Simulation summary

We ran r2SCAN on γ-MoC (space group P-6m2) and found that its energy above hull is 0.0 meV/atom, its cohesive energy is 6.78 eV/atom, its states at Fermi level is 0.19 per eV per atom, its unenhanced Sommerfeld coefficient is 0.90 mJ/(mol K²) and its density is 8.67 g/cm³. In experiments on MoC (P-6m2), the density is 8.65 g/cm³ (γ, hexagonal). In experiments on MoC (phase not stated), the Sommerfeld coefficient is 4.4 mJ/(mol K²) (nearly stoichiometric, composition closest to 1:1).

We ran r2SCAN on Pd3Au2Ga (space group Cmmm) and found that its energy above hull is 14 meV/atom, its cohesive energy is 4.02 eV/atom, its states at Fermi level is 0.25 per eV per atom, its unenhanced Sommerfeld coefficient is 3.54 mJ/(mol K²), its density is 13.87 g/cm³ and its formation energy with spin-orbit coupling is -0.362 eV/atom.

When Fe2Ni5Al (space group I4/mmm) is calculated with r2SCAN, the energy above hull is 23 meV/atom, the cohesive energy is 4.76 eV/atom, the states at Fermi level is 0.60 per eV per atom, the unenhanced Sommerfeld coefficient is 11.36 mJ/(mol K²) and the density is 8.09 g/cm³.

We ran r2SCAN on Ni2In3 (space group P-3m1) and found that its energy above hull is 0.0 meV/atom, its cohesive energy is 3.52 eV/atom, its states at Fermi level is 0.31 per eV per atom, its unenhanced Sommerfeld coefficient is 3.70 mJ/(mol K²) and its density is 8.72 g/cm³.

When Ru4ZnSi3 (space group P4/mmm) is calculated with r2SCAN, the energy above hull is 7 meV/atom, the cohesive energy is 5.63 eV/atom, the states at Fermi level is 0.44 per eV per atom, the unenhanced Sommerfeld coefficient is 8.40 mJ/(mol K²) and the density is 9.20 g/cm³.

When YCr2Si2C (space group P4/mmm) is calculated with r2SCAN, the energy above hull is 21 meV/atom, the cohesive energy is 5.13 eV/atom, the states at Fermi level is 0.43 per eV per atom, the unenhanced Sommerfeld coefficient is 6.06 mJ/(mol K²) and the density is 5.20 g/cm³.

When AmWO4 (space group C2/c) is calculated with r²SCAN+U, the energy above hull is 20 meV/atom, the states at Fermi level is 0.12 per eV per atom, the unenhanced Sommerfeld coefficient is 1.68 mJ/(mol K²) and the density is 10.43 g/cm³.

When Ba8RhAu2In (space group P2/m) is calculated with r2SCAN, the energy above hull is 59 meV/atom, the cohesive energy is 2.99 eV/atom, the states at Fermi level is 0.84 per eV per atom, the unenhanced Sommerfeld coefficient is 23.8 mJ/(mol K²), the density is 4.78 g/cm³ and the formation energy with spin-orbit coupling is -0.402 eV/atom.

When La2Ce3YN6 (space group C2/m) is calculated with r2SCAN, the energy above hull is 18 meV/atom, the cohesive energy is 6.06 eV/atom, the states at Fermi level is 0.56 per eV per atom, the unenhanced Sommerfeld coefficient is 15.7 mJ/(mol K²) and the density is 7.20 g/cm³.

We ran r²SCAN+U on Cr2ZrO7 (space group Pnnm) and found that its energy above hull is 119 meV/atom, its states at Fermi level is 0.11 per eV per atom, its unenhanced Sommerfeld coefficient is 2.6 mJ/(mol K²) and its density is 2.79 g/cm³.

When SrZrPd2 (space group P4/mmm) is calculated with r2SCAN, the energy above hull is 40 meV/atom, the cohesive energy is 4.54 eV/atom, the states at Fermi level is 0.59 per eV per atom, the unenhanced Sommerfeld coefficient is 5.52 mJ/(mol K²) and the density is 7.36 g/cm³.

When V4Ru3Rh (space group P4/mmm) is calculated with r2SCAN, the energy above hull is 69 meV/atom, the cohesive energy is 5.67 eV/atom, the states at Fermi level is 0.79 per eV per atom, the unenhanced Sommerfeld coefficient is 14.88 mJ/(mol K²) and the density is 9.34 g/cm³.

We ran r²SCAN+rVV10 on SrCaNiSi (space group R3m) and found that its energy above hull is 71 meV/atom, its cohesive energy is 3.88 eV/atom, its states at Fermi level is 0.76 per eV per atom, its unenhanced Sommerfeld coefficient is 7.16 mJ/(mol K²) and its density is 3.19 g/cm³.

When Ag3BiO4 (space group P-43n) is calculated with r2SCAN, the energy above hull is 98 meV/atom, the cohesive energy is 3.20 eV/atom, the states at Fermi level is 0.47 per eV per atom, the unenhanced Sommerfeld coefficient is 8.88 mJ/(mol K²), the density is 8.59 g/cm³ and the formation energy with spin-orbit coupling is -0.368 eV/atom.

We ran r2SCAN on Ca2Cu3In (space group Fmmm) and found that its energy above hull is 144 meV/atom, its cohesive energy is 3.18 eV/atom, its states at Fermi level is 0.58 per eV per atom, its unenhanced Sommerfeld coefficient is 8.22 mJ/(mol K²) and its density is 4.94 g/cm³.

When Mg4CuAg (space group I422) is calculated with r2SCAN, the energy above hull is 28 meV/atom, the cohesive energy is 2.37 eV/atom, the states at Fermi level is 0.31 per eV per atom, the unenhanced Sommerfeld coefficient is 4.44 mJ/(mol K²) and the density is 3.89 g/cm³.

We ran r2SCAN on Sc2Ni3Zn4 (space group Fmmm) and found that its energy above hull is 15 meV/atom, its cohesive energy is 3.50 eV/atom, its states at Fermi level is 0.43 per eV per atom, its unenhanced Sommerfeld coefficient is 9.18 mJ/(mol K²) and its density is 6.82 g/cm³.

We ran r2SCAN on Ti5GeSi2 (space group I4/mcm) and found that its energy above hull is 31 meV/atom, its cohesive energy is 5.33 eV/atom, its states at Fermi level is 0.67 per eV per atom, its unenhanced Sommerfeld coefficient is 12.72 mJ/(mol K²) and its density is 4.91 g/cm³.

We ran r2SCAN on WCr2Pt8 (space group Immm) and found that its energy above hull is 74 meV/atom, its cohesive energy is 5.77 eV/atom, its states at Fermi level is 0.54 per eV per atom, its unenhanced Sommerfeld coefficient is 13.9 mJ/(mol K²), its density is 17.77 g/cm³ and its formation energy with spin-orbit coupling is -0.254 eV/atom.

When Li2CeThSe4 (space group P2/m) is calculated with r2SCAN, the energy above hull is 64 meV/atom, the cohesive energy is 4.70 eV/atom, the states at Fermi level is 0.54 per eV per atom, the unenhanced Sommerfeld coefficient is 10.16 mJ/(mol K²), the density is 5.87 g/cm³ and the formation energy with spin-orbit coupling is -1.796 eV/atom.

We ran r2SCAN on Y3ScIn (space group Cmcm) and found that its energy above hull is 75 meV/atom, its cohesive energy is 3.98 eV/atom, its states at Fermi level is 0.78 per eV per atom, its unenhanced Sommerfeld coefficient is 9.20 mJ/(mol K²) and its density is 4.96 g/cm³.

We ran r²SCAN+U on CuMn2O4 (space group I41/amd) and found that its energy above hull is 33 meV/atom, its states at Fermi level is 0.31 per eV per atom, its unenhanced Sommerfeld coefficient is 5.11 mJ/(mol K²) and its density is 5.34 g/cm³. In experiments on CuMn2O4 (Fd-3m), the density is 5.01 g/cm³.

When YScZn (space group I4mm) is calculated with r2SCAN, the energy above hull is 57 meV/atom, the cohesive energy is 3.43 eV/atom, the states at Fermi level is 0.83 per eV per atom, the unenhanced Sommerfeld coefficient is 5.88 mJ/(mol K²) and the density is 4.70 g/cm³.

When Na3Cd2IrO6 (space group C2/m) is calculated with r2SCAN, the energy above hull is 17 meV/atom, the cohesive energy is 3.84 eV/atom, the states at Fermi level is 0.08 per eV per atom, the unenhanced Sommerfeld coefficient is 2.2 mJ/(mol K²), the density is 6.53 g/cm³ and the formation energy with spin-orbit coupling is -1.388 eV/atom.